First-principles data

Within HSE06 with spin–orbit coupling, electrons in RbCu3S2 [C2/m, #12] is found to have a highest power factor over relaxation time (with a coefficient of at least 100 microvolt per K, 600 K) of 6.0 ×10¹⁰ W/(m K² s) and a highest power factor over relaxation time (with a coefficient of at least 100 microvolt per K, 900 K) of 12 ×10¹⁰ W/(m K² s).
Within r²SCAN+U, CaMnTi8(PO4)12 [R-3, #148] is found to have a log moment slope with log volume of 0.00 and a hydrostatic bulk modulus of 88.2 GPa.
Within r²SCAN+U, at the ground state's structure, Y(NH2)3 [R-3, #148] is found to have an estimated depth of Ce³⁺'s 5d level below the conduction band of 0.00 eV.
FeSe3O9 [Cc, #9] was studied in r²SCAN+U, where its Curie Weiss temperature equals -3.5 K.
Within r2SCAN meta-GGA, La3Rh2Si4 [C2/m, #12] is found to have an elastic constant (C11) of 139 GPa, an elastic constant (C12) of 77.5 GPa, an elastic constant (C13) of 67.3 GPa, an elastic constant (C22) of 158 GPa, an elastic constant (C23) of 83.4 GPa and an elastic constant (C33) of 142 GPa.
monoclinic Ga2S3 [Cc, #9] (+1.2% biaxial strain in the (001) plane) was studied in DD-RSH-CAM, where its calculated band gap equals 3.54 eV. Experimentally, unstrained Ga2S3 (Cc) has a band gap of 3.2 eV.
CaCoHf2N4 [Cmcm] was studied in r2SCAN meta-GGA, where its quadrupole coupling size (Co) equals 29.8 MHz, its highest NQR line (Co) equals 5.80 MHz, its field gradient Vzz (Hf) equals 6.66 ×10²¹ V/m², its field gradient's asymmetry (Hf) equals 0.35, its quadrupole coupling size (Hf) equals 542 MHz and its highest NQR line (Hf) equals 115 MHz.
Within r2SCAN meta-GGA, post-perovskite CaPtO3 is found to have a distance to the next valence band of 0.16 eV.
Within HSE06 hybrid DFT, the Al 2p3/2 core level of GaAlO3 [R32, #155] is found to have a binding energy from the valence band top of 70.89 eV.
ScMn11B [P1, #1] was studied in r2SCAN meta-GGA, where its field gradient Vzz (Sc) equals 1.48 ×10²¹ V/m², its field gradient's asymmetry (Sc) equals 0.44, its quadrupole coupling size (Sc) equals 7.89 MHz, its highest NQR line (Sc) equals 1.66 MHz, its field gradient Vzz (B) equals -0.96 ×10²¹ V/m² and its field gradient's asymmetry (B) equals 0.61.
Within r²SCAN+rVV10, Ba2ScUS6 [P21/c] is found to have a quadrupole coupling size (Sc) of 1.78 MHz and a highest NQR line (Sc) of 0.381 MHz.
Rb5CoO2Se [P4/mmm] was studied in r²SCAN+rVV10, where its volume equals 30.6 Å³ per atom.